Calculated properties

r2SCAN predicts that the Mg-In compound Mg5In2 (space group Cmcm) has a mean Bader charge (Mg) of 1.06 e and a mean Bader charge (In) of -2.66 e.
r2SCAN gives Ba3MgRhO6 (space group R-3c) a mean Bader charge (Ba) of 1.54 e, a mean Bader charge (Mg) of 1.74 e, a mean Bader charge (Rh) of 1.49 e and a mean Bader charge (O) of -1.31 e.
r2SCAN+U gives Cu2Mg3P3O12 (space group C2/c) a mean Bader charge (Cu) of 0.94 e, a mean Bader charge (Mg) of 1.78 e, a mean Bader charge (P) of 3.88 e and a mean Bader charge (O) of -1.57 e.
r2SCAN gives CrMn4Co10Ge5 (chromium manganese cobalt germanide) (space group R-3m) a mean Bader charge (Cr) of 0.77 e, a mean Bader charge (Mn) of 0.60 e, a mean Bader charge (Co) of -0.27 e and a mean Bader charge (Ge) of -0.09 e.
r2SCAN predicts that the Y-Sc-Mg-In compound YScMgIn (space group F-43m) has a mean Bader charge (Y) of 1.23 e, a mean Bader charge (Sc) of 1.19 e, a mean Bader charge (Mg) of 0.25 e and a mean Bader charge (In) of -2.66 e.
r2SCAN predicts that Ag9ZnAl2 (space group P4/mmm) has a mean Bader charge (Ag) of -0.26 e, a mean Bader charge (Zn) of 0.32 e and a mean Bader charge (Al) of 1.01 e.
r2SCAN+U gives Sr5Cr3F19 (strontium chromium fluoride) (space group P1) a mean Bader charge (Sr) of 1.75 e, a mean Bader charge (Cr) of 2.05 e and a mean Bader charge (F) of -0.78 e.
r2SCAN+rVV10 predicts that CeRbSeS (space group R3m) has a mean Bader charge (Rb) of 0.79 e, a mean Bader charge (Ce) of 1.85 e, a mean Bader charge (Se) of -1.29 e and a mean Bader charge (S) of -1.35 e.